Crystal & Space group & Case & Method & Remark & Result \\
\hline
cubic Ca$_{3}$LaAs$_{3}$ (calcium lanthanum arsenide) & No. 198 & - & r2SCAN and r2SCAN+rVV10 & - & electronic permittivity 10.0; ionic permittivity 12.9; refractive index 3.17; birefringence 0.000; reflectance below the gap 0.271; electronic polarisability 32.7 Å³ per formula unit \\
Hf2MoPtSi2 & Pmc21 & - & DFT (PBEsol) & - & bulk modulus 198 GPa \\
a-Al$_{2}$O$_{3}$/MgMn interface & - & - & r2SCAN with HSE06 band edges & a learned potential made the glass; doubtful & hole barrier 5.013 eV \\
InSb3 & Amm2 & - & r2SCAN+rVV10 & - & electrons per atom (filled shells, In 5s) 1.3; band centre from the Fermi level (filled shells, In 5s) -5.22 eV; electrons per atom (filled shells, In 5p) 1.8; electrons per atom (filled shells, Sb 5s) 1.7; band centre from the Fermi level (filled shells, Sb 5s) -9.12 eV; electrons per atom (filled shells, Sb 5p) 3.2 \\
monoclinic Sr$_{2}$PbTiO$_{6}$ (strontium lead titanium oxide) & No. 14 & - & HSE06 hybrid DFT & - & calculated least direct gap 3.42 eV; calculated band gap with spin-orbit coupling 3.23 eV; calculated least direct gap with spin-orbit coupling 3.45 eV \\
tetragonal Zr$_{4}$CuGe (zirconium copper germanide) & No. 97 & - & PBEsol with the coupling to phonons & - & Sommerfeld coefficient γ 27.46 mJ/(mol K²) \\
VPd3Pt4 & I4/mmm & - & r2SCAN meta-GGA & - & energy of formation -0.3 eV per atom \\
triclinic CsH$_{3}$As$_{4}$O$_{12}$ & No. 1 & - & HSE06 hybrid DFT & - & calculated band gap 5.1 eV \\
orthorhombic Sr$_{6}$Ag$_{5}$In intermetallic & No. 71 & - & r2SCAN meta-GGA & - & mean Bader charge (Sr) 1.29 e; mean Bader charge (Ag) -1.26 e; mean Bader charge (In) -1.43 e \\
monoclinic Mg$_{4}$RhAu intermetallic & No. 12 & - & r2SCAN meta-GGA & - & shear modulus 36.7 GPa; Young's modulus 93.2 GPa; Poisson ratio 0.27; density 6.17 g/cm³; hydrostatic bulk modulus 63.7 GPa; universal anisotropy index 3.1 \\
rhombohedral Mg$_{2}$Ni$_{3}$Rh intermetallic & No. 166 & (0001) face, outermost layer 3 Ni, subsurface Mg and, on the other side, outermost layer Mg, subsurface Rh & r2SCAN meta-GGA & - & mean surface energy 1.77 J/m²; mean tensile surface stress averaged over directions 1.2 N/m \\
SrMgP3O2N5 & P21/c & at 600 K & r2SCAN meta-GGA & - & lattice thermal conductivity (a) 2.5 W/(m K); lattice thermal conductivity (b) 2.5 W/(m K); lattice thermal conductivity (c) 2.0 W/(m K) \\